DFT results

r2SCAN+rVV10 run on C11H9F2N5OS (space group P-1) finished: unit cell volume = 590.4 Å³, number of atoms in the cell = 58
PET-OMat-S (machine-learned potential) run on IrSi2 (space group Pnnm) finished: conventional cell volume = 94.11 Å³, number of atoms in the cell = 6, volume per atom = 15.68 Å³
PBE+D3 run on CdZnTe2 (space group P3m1) finished: unit cell volume = 375.1 Å³, number of atoms in the cell = 12, volume per atom = 31.26 Å³
r2SCAN meta-GGA run on NbPd2Cu (space group I4/mmm) finished: cell volume (Z = 2) = 116.8 Å³
GGA-PBE run on PbSiCSn (space group Pmm2) finished: unit cell volume = 94.68 Å³, number of formula units Z = 1, volume per atom = 23.67 Å³
r2SCAN meta-GGA run on Cu2IBr (space group C2/m) finished: cell volume V = 459.2 Å³, number of formula units Z = 4
r2SCAN+U run on Na4Fe5O10 (space group P1) finished: unit cell volume (Z = 1) = 211.1 Å³
PET-OMat-S (machine-learned potential) run on SrPdAl3 (space group I4mm) finished: conventional cell volume = 211.9 Å³, number of formula units Z = 2
r2SCAN+rVV10 run on CsAgZrTe2S (space group Pnma) finished: cell volume (24 atoms) = 734.6 Å³
LAK run on MgAg2Sn (space group P4/mmm) finished: cell volume = 83.92 Å³, number of atoms in the cell = 4, volume per atom = 20.98 Å³
rev-vdW-DF2 run on WPtTe4 (space group P2/m) finished: cell volume = 157.0 Å³, number of atoms in the cell = 6, volume per atom = 26.16 Å³
r2SCAN+rVV10 run on C32H26Mn2N4O10 (space group P-1) finished: unit-cell volume (Z = 1) = 692.6 Å³
r2SCAN meta-GGA run on LiMnAs (space group P4/nmm) finished: volume of the conventional unit cell (6 atoms) = 109.0 Å³
r2SCAN meta-GGA run on CaHgCl2 (space group R-3m) finished: conventional cell volume (hexagonal axes) = 395.0 Å³, number of formula units Z = 3
r2SCAN+D4 run on γ-Ni2SiO4 finished: unit-cell volume (56 atoms) = 516.9 Å³
EAM (force field) run on Co5CuAg6 (space group Cmmm) finished: cell volume V (Z = 2) = 345.3 Å³, volume per atom = 14.39 Å³
GGA-PBE run on La2Ru (space group Pnnm) finished: volume of the conventional unit cell (Z = 2) = 193.1 Å³
r2SCAN+rVV10 run on Ca2CuO2Br2 (space group I4/mmm) finished: volume of the conventional unit cell = 254.2 Å³, number of formula units Z = 2
r2SCAN meta-GGA run on BaTaCu2As3 (space group P2221) finished: unit cell volume (14 atoms) = 313.9 Å³
r2SCAN meta-GGA run on RbSrBr3 (space group R-3c) finished: unit cell volume (hexagonal axes, 30 atoms) = 1198 Å³
PET-OMat-S+D3(BJ) (machine-learned potential) run on ZrSe2 (space group Pca21) finished: unit cell volume = 271.7 Å³, number of atoms in the cell = 12
MACE-MPA-0 (machine-learned potential) run on ZnAl4P4S (space group R3m) finished: cell volume (hexagonal axes, 30 atoms) = 619.6 Å³
MACE-MPA-0+D3(BJ) (machine-learned potential) run on Mg2HfO4 (space group C2/m) finished: unit cell volume (Z = 2) = 180.8 Å³
r2SCAN meta-GGA run on BaCrPa2CN4 (space group Immm) finished: volume of the unit cell (18 atoms) = 257.8 Å³
r2SCAN meta-GGA run on YMg12 (space group I4/mmm) finished: unit-cell volume = 612.8 Å³, number of formula units Z = 2
r2SCAN meta-GGA run on GaTa3N6 (space group C2) finished: cell volume (Z = 4) = 495.2 Å³, volume per atom = 12.38 Å³
r2SCAN+rVV10 run on C14H13N3 (space group P-1) finished: conventional cell volume (Z = 2) = 559.8 Å³, volume per atom = 9.330 Å³
GGA-PBE run on PbSi4Ge5 (space group Imm2) finished: unit-cell volume (20 atoms) = 489.3 Å³
r2SCAN+rVV10 run on Cu3GeSe4 (space group I-42m) finished: cell volume V (16 atoms) = 332.3 Å³
GGA-PBEsol run on Cs2AlF5 (space group P4/mmm) finished: volume of the conventional unit cell (8 atoms) = 163.5 Å³
rVV10 run on C12H6Te6 (space group C2/c) finished: cell volume = 1700 Å³, number of atoms in the cell = 96
r2SCAN meta-GGA run on PtGa (space group P63/mmc) finished: unit cell volume = 129.7 Å³, number of atoms in the cell = 8